Calculated properties

Formula & Space group & Theory & Result \\
\hline
hexagonal ZnFe$_3$Hf$_2$ & P6$_3$/mmc & DFT-r2SCAN & unit-cell volume (12 atoms) 175.9 Å³ \\
monoclinic BiLi$_5$O & P2$_1$/c & DFT-r2SCAN & unit-cell volume (56 atoms) 855.7 Å³ \\
2H-stannic sulfide & - & r2SCAN+D3(BJ) & unit-cell volume (3 atoms) 68.80 Å³; volume per atom 22.93 Å³ \\
rhombohedral Ta$_5$Ge$_2$C$_3$ & R$\bar{3}$m & DFT-r2SCAN & unit-cell volume (hexagonal axes) 405.8 Å³; number of formula units Z 3 \\
cubic Al$_6$Sr$_4$O$_{12}$Se & I$\bar{4}$3m & DFT-r2SCAN & unit-cell volume 809.1 Å³; number of formula units Z 2; volume per atom 17.59 Å³ \\
CuAl2-type NiZr$_2$ & - & MS2 & unit-cell volume (12 atoms) 216.7 Å³; volume per atom 18.06 Å³ \\
monoclinic V$_3$KO$_5$ & P2$_1$ & r2SCAN+U & unit-cell volume 212.9 Å³; number of atoms in the cell 18 \\
tetragonal ZnCdHg$_2$S$_4$ & I$\bar{4}$2m & DFT-HSE06 & unit-cell volume 386.6 Å³; number of formula units Z 2 \\
tetragonal Al$_5$PdRh$_3$Fe & P4mm & DFT-r2SCAN & unit-cell volume 131.3 Å³; number of atoms in the cell 10 \\
cubic PtTiSi & F$\bar{4}$3m & DFT-r2SCAN & unit-cell volume (Z = 4) 202.3 Å³ \\
CsAgZnSe2 & Cmme & r2SCAN+rVV10 & unit-cell volume (Z = 4) 566.0 Å³ \\
rhombohedral Sn$_2$Ge$_5$Se$_7$ & R$\bar{3}$m & DFT-PBEsol & unit-cell volume (hexagonal axes) 958.4 Å³; number of formula units Z 3; volume per atom 22.82 Å³ \\
Ba3Au2 & R-3 & DFT-PBEsol & unit-cell volume (hexagonal axes, Z = 9) 1616 Å³; volume per atom 35.90 Å³ \\
face-centered cubic palladium & - & DFT-PBE & unit-cell volume 61.14 Å³; number of atoms in the cell 4; volume per atom 15.28 Å³ \\
orthorhombic PtPd$_6$Co$_2$ & Cmmm & DFT-r2SCAN & unit-cell volume (Z = 4) 512.6 Å³; volume per atom 14.24 Å³ \\
CaNb2O6 & Pmma & DFT-HSE06 & unit-cell volume (18 atoms) 264.1 Å³ \\
rhombohedral FeNi & R$\bar{3}$m & DFT-PBEsol & unit-cell volume (hexagonal axes) 65.23 Å³; number of atoms in the cell 6 \\
Cs2N3Br & P4/mbm & DFT-r2SCAN & unit-cell volume 333.9 Å³; number of atoms in the cell 12; volume per atom 27.83 Å³ \\
Ba2ScTaO6 & Pmm2 & DFT-PBEsol & unit-cell volume 138.2 Å³; number of formula units Z 1 \\
orthorhombic Li$_2$PNO$_2$ & Cmc2$_1$ & DFT-PBEsol & unit-cell volume 229.3 Å³; number of formula units Z 4 \\
orthorhombic MoLuN$_3$ & Ama2 & DFT-r2SCAN & unit-cell volume 281.8 Å³; number of atoms in the cell 20 \\
SnHgSeTe & Pm & DFT-PBE & unit-cell volume (Z = 1) 116.2 Å³ \\
cubic HgK$_2$Se & Fm$\bar{3}$m & DFT-HSE06 & unit-cell volume (16 atoms) 518.6 Å³; volume per atom 32.41 Å³ \\
orthorhombic ZrCuKTe$_3$ & Cmcm & r2SCAN+rVV10 & unit-cell volume (24 atoms) 692.9 Å³ \\
Ba2CdHgS4 & Pmn21 & DFT-PBEsol & unit-cell volume (16 atoms) 425.6 Å³ \\
defect chalcopyrite mercury selenogallate & - & DFT-PBE & unit-cell volume (Z = 2) 379.7 Å³ \\
La5AgSe8 & I-4 & PET-MAD-S 1.6 (machine-learned potential) & unit-cell volume 750.8 Å³; number of formula units Z 2 \\
InScTl2Se4 & P2/m & DFT-PBEsol & unit-cell volume (8 atoms) 206.3 Å³ \\
orthorhombic Sn$_2$IrCd & Cmcm & DFT-PBEsol & unit-cell volume 328.6 Å³; number of formula units Z 4; volume per atom 20.54 Å³ \\
orthorhombic InSeCl (indium selenochloride) & Pmmn & HSE06+D3 & unit-cell volume (6 atoms) 149.6 Å³; volume per atom 24.94 Å³ \\
tetragonal Sb$_2$O$_9$S$_2$ & P4$_1$2$_1$2 & DFT-PBEsol & unit-cell volume 773.2 Å³; number of formula units Z 4 \\
rhombohedral Bi$_2$LaNaO$_6$ & R3 & DFT-r2SCAN & unit-cell volume (hexagonal axes, 30 atoms) 462.5 Å³ \\